Computed values

We ran r2SCAN+U on the barium manganese fluoride Ba₂MnF₇ in C2/m and found that its formation enthalpy is -3.66 eV per atom.

When intermetallic Co₂Pd in I4/mmm is calculated with r2SCAN meta-GGA, the formation enthalpy is 0.04 eV per atom.

When the gadolinium palladium germanide GdPd₂Ge₂ in I4/mmm is calculated with r2SCAN meta-GGA, the formation enthalpy is -0.82 eV per atom.

When the strontium lead tin oxide Sr₃PbSn₂O₉ in P3̄m1 is calculated with DFT-LDA (remark: doubtful: it includes the strain energy of another functional's geometry), the formation enthalpy is -2.34 eV per atom.

We ran r2SCAN meta-GGA on intermetallic ZrNi₄Ga in F4̄3m and found that its formation enthalpy is -0.41 eV per atom.

We ran DFT-LDA on Ca7MgC16 in Fmmm (remark: doubtful: it includes the strain energy of another functional's geometry) and found that its formation enthalpy is 0.23 eV per atom.

When intermetallic La₂Mg₄FePt in Amm2 is calculated with r2SCAN meta-GGA, the formation enthalpy is -0.32 eV per atom.

When intermetallic Sr₂PtZn₂ in C2/m is calculated with r2SCAN meta-GGA, the formation enthalpy is -0.55 eV per atom.

We ran PET-OMat-S (machine-learned potential) on intermetallic Pd₂Co₃Pt₂Ni in I4̄m2 and found that its formation enthalpy is -0.02 eV per atom.

We ran r2SCAN meta-GGA on the vanadium chromium phosphide VCr₂P₃ in Pnma (no spin) and found that its formation enthalpy is -0.57 eV per atom.

When intermetallic Sr₄MgAg in P4/mmm is calculated with HSE06 hybrid DFT (remark: doubtful: it includes the strain energy of another functional's geometry), the formation enthalpy is -0.08 eV per atom.

We ran PET-OMat-S (machine-learned potential) on NaLi2BiI6 in R3 and found that its formation enthalpy is -1.03 eV per atom.

When intermetallic HoGa in Cmcm is calculated with optB86b-vdW, the formation enthalpy is -0.65 eV per atom.

When CuZn2TeO6 in Ibca is calculated with r2SCAN+U, the formation enthalpy is -1.34 eV per atom.

We ran r2SCAN+rVV10 on Rb3Ba2US6 in C2/m and found that its formation enthalpy is -1.91 eV per atom.

We ran PET-OMAD-S (machine-learned potential) on In2GaBP4 in Pmm2 and found that its formation enthalpy is -0.12 eV per atom.